Calculated properties

Task: estimate the DFT-PBEsol result for BaIn3Sb (I4mm).
Answer: volume of the unit cell (Z = 2) 308.2 Å³

Task: estimate the DFT-PBEsol result for Pb2AlNbO6 (Pmm2).
Answer: volume of the unit cell 121.6 Å³ and number of atoms in the cell 10

Task: estimate the DFT-r2SCAN result for cubic BaSnO₃.
Answer: volume of the unit cell (Z = 1) 71.20 Å³

Task: estimate the DFT-r2SCAN result for Li₂PdAg (Fm3̄m, No. 225).
Answer: volume of the unit cell 224.0 Å³ and number of atoms in the cell 16

Task: estimate the r2SCAN+U result for HgCrAsO₆ (P312, No. 149).
Answer: volume of the unit cell (9 atoms) 102.6 Å³

Q: What does MACE-MPA-0 (machine-learned potential) give for AuAg₇InSb (Pm, No. 6)?
A: The volume of the unit cell is 201.3 Å³, the number of formula units Z is 1 and the volume per atom is 20.13 Å³.

Q: What does DFT-r2SCAN give for Be₂PN₃ (Cc, No. 9)?
A: The volume of the unit cell (Z = 4) is 186.7 Å³ and the volume per atom is 7.780 Å³.

Q: What does PET-OMat-S (machine-learned potential) give for Ag₃Cu₃In₂ (Pmm2, No. 25)?
A: The volume of the unit cell (Z = 1) is 133.4 Å³.

Q: What does DFT-PBEsol give for Al2NP (P3m1)?
A: The volume of the unit cell (Z = 3) is 179.5 Å³.

Q: What does WC give for PtTe2 (P-3m1)?
A: The volume of the unit cell (Z = 1) is 73.27 Å³.

Q: What does DFT-PBEsol give for MgRuP₂ (R3m, No. 160)?
A: The volume of the unit cell (hexagonal axes, 12 atoms) is 242.4 Å³.

Task: estimate the DFT-r2SCAN result for Zr₂Nb₃C₂N₃ (R3m, No. 160).
Answer: volume of the unit cell (hexagonal axes) 345.9 Å³ and number of formula units Z 3

Task: estimate the DFT (LDA) result for Si₃Ge (P4̄m2, No. 115).
Answer: volume of the unit cell 81.31 Å³ and number of formula units Z 1

Task: estimate the DFT-r2SCAN result for Ba₃SrN₂F₂ (Cm, No. 8).
Answer: volume of the unit cell 349.6 Å³ and number of formula units Z 2

Q: What does DFT-PBE give for Mg₂SnGeO₆ (R3, No. 146)?
A: The volume of the unit cell (hexagonal axes) is 325.6 Å³ and the number of formula units Z is 3.

Q: What does optB88-vdW give for HfTi₂CuAu₂Al₃ (Amm2, No. 38)?
A: The volume of the unit cell is 302.5 Å³ and the number of atoms in the cell is 18.

Q: What does PET-OMat-S (machine-learned potential) give for Mo₂WCo₃AlGe₂ (Pm, No. 6)?
A: The volume of the unit cell (9 atoms) is 121.8 Å³ and the volume per atom is 13.54 Å³.

Q: What does DFT-r2SCAN give for Cu₂HgSiSe₃S (Cm, No. 8)?
A: The volume of the unit cell is 346.4 Å³ and the number of formula units Z is 2.

Task: estimate the revPBE result for SiGe (P3̄m1, No. 164).
Answer: volume of the unit cell 179.5 Å³ and number of formula units Z 4

Q: What does DFT-r2SCAN give for LaAg₃O₄ (Pm3̄n, No. 223)?
A: The volume of the unit cell (16 atoms) is 228.8 Å³.

Q: What does DFT-r2SCAN give for In (P4₁32, No. 213)?
A: The volume of the unit cell is 541.4 Å³ and the number of atoms in the cell is 20.

Q: What does DFT-r2SCAN give for FeRhIr (Cmcm, No. 63)?
A: The volume of the unit cell (24 atoms) is 324.5 Å³.

Q: What does DFT-PBEsol give for ScTi₉N₉ (P1̄, No. 2)?
A: The volume of the unit cell (19 atoms) is 188.7 Å³.

Task: estimate the DFT-PBEsol result for NbCo₄Pt (F4̄3m, No. 216).
Answer: volume of the unit cell (Z = 4) 287.8 Å³